{"compound": "Sr2Sb2O5", "space_group": "Pnma", "method": "DFT-r2SCAN", "high-frequency edge of the phonon DOS [cm-1]": 732, "zone-center wavenumber νLO of the highest longitudinal mode [cm-1]": 732, "phonon band center [cm-1]": 279, "Debye temperature from the mean phonon frequency [K]": 535, "maximum phonon gap [cm-1]": 152, "ZPE [meV/atom]": 51.9}
{"compound": "diamond-cubic germanium", "space_group": "Fd-3m, no. 227", "experiment": "Debye temperature = 374 K (diamond, 300 K)", "method": "DFT-r2SCAN", "high-frequency edge of the phonon DOS [cm-1]": 297, "phonon band center [cm-1]": 191, "Debye temperature from the mean phonon frequency [K]": 366, "maximum phonon gap [cm-1]": 0, "ZPE [meV/atom]": 35.5, "constant-volume specific heat capacity at 298 K [J/g·K]": 0.317}
{"compound": "S8Ta5", "space_group": "P6_3/mmc, no. 194", "method": "DFT-r2SCAN", "high-frequency edge of the phonon DOS [cm-1]": 411, "phonon band center [cm-1]": 249, "Debye temperature from the mean phonon frequency [K]": 478, "maximum phonon gap [cm-1]": 94, "ZPE [meV/atom]": 46.4, "constant-volume specific heat capacity at 298 K [J/g·K]": 0.244}
{"compound": "C4H4O4N2", "space_group": "P2_1/c, no. 14", "method": "r2SCAN+rVV10", "high-frequency edge of the phonon DOS [cm-1]": 3229, "phonon band center [cm-1]": 969, "Debye temperature from the mean phonon frequency [K]": 1859, "maximum phonon gap [cm-1]": 1492, "ZPE [meV/atom]": 180.2, "constant-volume specific heat capacity at 298 K [J/g·K]": 1.06}
{"compound": "YSb3S6", "space_group": "P21/m", "method": "r2SCAN+rVV10", "high-frequency edge of the phonon DOS [cm-1]": 364, "zone-center wavenumber νLO of the highest longitudinal mode [cm-1]": 361, "phonon band center [cm-1]": 181, "Debye temperature from the mean phonon frequency [K]": 348, "maximum phonon gap [cm-1]": 8, "ZPE [meV/atom]": 33.7}
{"compound": "alumina", "space_group": "Pbca, no. 61", "experiment": "Al2O3 (α, R-3c): Debye temperature = 1045 K (calorimetric, from low-temperature specific heat)", "method": "DFT-r2SCAN", "high-frequency edge of the phonon DOS [cm-1]": 906, "zone-center wavenumber νLO of the highest longitudinal mode [cm-1]": 906, "phonon band center [cm-1]": 498, "Debye temperature from the mean phonon frequency [K]": 955, "maximum phonon gap [cm-1]": 0, "ZPE [meV/atom]": 92.5}
{"compound": "Be3Cd4O12SeSi3", "space_group": "P-43n, no. 218", "method": "DFT-r2SCAN", "high-frequency edge of the phonon DOS [cm-1]": 1024, "phonon band center [cm-1]": 458, "Debye temperature from the mean phonon frequency [K]": 879, "maximum phonon gap [cm-1]": 100, "ZPE [meV/atom]": 85.2, "constant-volume specific heat capacity at 298 K [J/g·K]": 0.460}
{"compound": "Ba2InS5Ti", "space_group": "Cmc2_1, no. 36", "method": "r2SCAN+rVV10", "high-frequency edge of the phonon DOS [cm-1]": 389, "zone-center wavenumber νLO of the highest longitudinal mode [cm-1]": 386, "phonon band center [cm-1]": 179, "Debye temperature from the mean phonon frequency [K]": 344, "maximum phonon gap [cm-1]": 13, "ZPE [meV/atom]": 33.4}